Computed values

InThMo2N5 (P-1) by r2SCAN meta-GGA → magnetic moment per formula unit 0.00 μB
epsilon-TaN (P6/mmm) by GGA-PBE → magnetic moment per formula unit 0.00 μB
Na2LiSn (F-43m) by GGA-PBEsol → magnetic moment per formula unit 0.00 μB
VSSe (P3m1) by PBE+D3(BJ) (remark: doubtful) → magnetic moment per formula unit 0.45 μB
Rb2VO(P2O7) (Pnma) by r2SCAN+U (remark: the magnetic order is undecided) → magnetic moment per formula unit 1.00 μB
ScHf2Sn (Cmcm) by r2SCAN meta-GGA → magnetic moment per formula unit 0.00 μB
Mn6Al5Si6 (I4/mmm) by r2SCAN+rVV10 → magnetic moment per formula unit 0.86 μB
MnBiSbTe4 (R3m) by DFT-LDA (remark: another spin order may be lower) → magnetic moment per formula unit 5.00 μB
ZnGa2GeN4 (I-42m) by HSE06 hybrid DFT → magnetic moment per formula unit 0.00 μB
szomolnokite (FeSO4·H2O) (C2/c) by r2SCAN meta-GGA → magnetic moment per formula unit 0.00 μB
Re3B (Cmcm) by r2SCAN meta-GGA → magnetic moment per formula unit 0.00 μB
Lu3SbO7 (Cmcm) by HSEsol → magnetic moment per formula unit 0.00 μB
NiAlF5 (C2/m) by HSE06 hybrid DFT → magnetic moment per formula unit 0.00 μB
Li5Ru4Rh6Si5 (I4/mmm) by GGA-PBE → magnetic moment per formula unit 0.00 μB
Co3VAlO6 (Cm) by PBE+U → magnetic moment per formula unit 0.00 μB
Ti2Se2S (R-3m) by r2SCAN meta-GGA → magnetic moment per formula unit 0.00 μB
Mg4Al3Cr4SbS16 (P2/m) by HSE06 hybrid DFT → magnetic moment per formula unit 0.00 μB
Ag2Cr2TiSe6 (P-31m) by HSE06 hybrid DFT (remark: other calculations of this phase find no net moment) → magnetic moment per formula unit 6.00 μB
AgPdTi2F11 (C2/m) by r2SCAN meta-GGA → magnetic moment per formula unit 0.00 μB
ZrAuAl (Pnma) by r2SCAN meta-GGA → magnetic moment per formula unit 0.52 μB
CuMg2AlSe4 (I-42m) by r2SCAN meta-GGA → magnetic moment per formula unit 0.00 μB
Y5BS4 (I4/m) by r2SCAN meta-GGA → magnetic moment per formula unit 0.00 μB
Co5Pt3SiGe3 (P3m1) by GGA-PBEsol (remark: another spin order may be lower) → magnetic moment per formula unit 1.70 μB
HfTa3N6 (P2_1/m) by r2SCAN meta-GGA → magnetic moment per formula unit 0.00 μB